DFT results

Compound & Space group & System & Functional & Result \\
\hline
Li3BiS3 & R3c & - & r2SCAN meta-GGA & V/N 20.0 A^3/atom \\
Ca3N2 & R-3c & - & r2SCAN, fully quasi-harmonic & mean linear thermal expansion coefficient at 300 K within the full quasi-harmonic approximation (r2SCAN) 10.0 ppm/°C \\
GaAs:Zn ([Zn] = 10^15.8 cm⁻³, growth temperature 875 °C, anion share 0.5) & - & - & VASP (PBEsol with hybrid band edges) & log10 of the hole concentration in cm⁻³ 15.86; base-10 logarithm of the compensating charge per cubic centimeter 14.51; supersaturation Δμ -1.69 eV \\
LiZnGa & P-6m2, #187 & - & a learned potential, on slabs that it relaxed and DFT didn't & Wulff-averaged surface energy from slabs optimized by a machine learning interatomic potential without DFT relaxation 0.91 J/m2; Wulff area fraction of the main facet family from slabs relaxed with a machine-learning potential but not with DFT 40 %; equilibrium crystal shape (ECS) flatness (slabs relaxed by ML potential, not DFT) 1.29; elongation of the equilibrium crystal shape from slabs relaxed with a machine-learned potential rather than DFT 1; sphericity Ψ of the Wulff construction from slabs optimized with a machine-learned interatomic potential and not with DFT 0.95 \\
MoO₃·2H₂O & P2₁, #4 & - & HSE06 hybrid DFT & calculated smallest direct gap 3.54 eV \\
Pt2SbTe2 & R3m & - & r2SCAN+rVV10 & V/N 24.1 A^3/atom \\
TlI & Cmcm & - & derived from a calculation of masses (PBEsol's bands fitted to HSE06's, with spin-orbit coupling) & limited electron density-of-states effective mass (HSE06) 0.66 m₀ \\
ScInB₂O₆ & R-3, #148 & 1/1 superlattice & MACE-MPA-0 (machine-learned potential) & V/N 10.6 A^3/atom \\
CaCdSi & Pnma & - & r2SCAN+rVV10 & V/N 22.2 A^3/atom \\
FePd3PtNi3 & P-4m2 & - & r2SCAN meta-GGA & calculated band gap Eg 0.00 eV \\
MoTe₂ & - & two-dimensional crystal, 2L, θ = 0°, Te-over-hollow registry & DFT-LDA & calculated minimum direct energy gap 1.157 eV \\
TaVH₃ & Cmme, #67 & - & r2SCAN meta-GGA & crystallographic density Dx 9.70 g/cm3; E_compound − E_competing phases 82 meV/atom; E_coh per atom 4.10 eV per atom; total DOS at the Fermi energy 0.35 per eV per atom \\